First-principles data

formula  space group  case  method  remark  result
H2CdO2  P-3m1  -0.8% biaxial strain in the (0001) plane  PBE+D3(BJ)  -  elastic tensor component C13 23.80 GPa; elastic tensor component C33 56.52 GPa; elastic tensor component C44 17.42 GPa; elastic strain energy 0.621 meV/atom; average in-plane stress (tensile positive) -1.158 GPa; Poisson's ratio νH in the Hill approximation 0.298
K₂SiTe₃  P1̄  -  r²SCAN+rVV10  -  formation energy -0.77 eV per atom
Rb2Ba2W3O12  C2  -  r2SCAN  -  magnetic moment per atom 0.00 μ_B/atom
UZr₂O₆  P4₂/nmc  -  r2SCAN  the magnetic order is undecided  magnetic moment per atom 0.00 μ_B/atom